{"formula": "Pt4AsN7", "sg": "R3", "xc": "r2SCAN meta-GGA", "unit cell volume (hexagonal axes, Z = 3) [Å³]": 381.7, "volume per atom [Å³]": 10.60}
{"formula": "Sm2InGe2", "sg": "P4/mbm, No. 127", "xc": "r2SCAN meta-GGA", "unit cell volume [Å³]": 238.7, "number of formula units Z": 2}
{"formula": "ZrTiSi2", "sg": "Pmmm", "xc": "RPBE", "unit cell volume [Å³]": 67.10, "number of atoms in the cell": 4}
{"formula": "IrAg2NiAl4", "sg": "Fmm2", "xc": "r2SCAN meta-GGA", "unit cell volume [Å³]": 454.9, "number of atoms in the cell": 32}